formula	symmetry	functional	remark	magnetic moment [μB/formula unit]
tetragonal MgPt2ZnSn2	P-4m2	DFT (PBEsol)	-	0.00
cubic TiNbCu4	F-43m	DFT-LDA	another spin order may be lower	1.86
cubic FeCoPt2	Fm-3m	r2SCAN meta-GGA	not the ground state	6.03
tetragonal In4GaN5	P4_2/mnm	r²SCAN+rVV10	-	0.00
trigonal VHf3S4Se4	P-3m1	DFT (PBE)	another spin order may be lower	1.05
RbSb4F13	P1	r²SCAN+D3	-	0.00
cubic Cs3VSe4	I-43m	r2SCAN meta-GGA	-	0.00
cubic Mn2Co21B6	Fm-3m	r2SCAN meta-GGA	-	36.2
Na2Mn2SbAs	P4mm	r2SCAN meta-GGA	-	0.00
Sb2Se2S	Pnma	r²SCAN+rVV10	-	0.00
monoclinic CuSeO3 (copper(II) selenite)	P2_1/m	HISS	other calculations of this phase find no net moment	1.0
cubic LuZrRu6B	F-43m	r2SCAN meta-GGA	-	0.00
Fe2SiO4F	P-1	r²SCAN+U	-	0.00
monoclinic Ga19Sn5IrO40	Cm	r²SCANh	-	0.00
LiMgAlO3	C2/m	HSE06 hybrid DFT	-	0.00
cubic SrCaHg2	Fm-3m	DFT (PBEsol)	-	0.00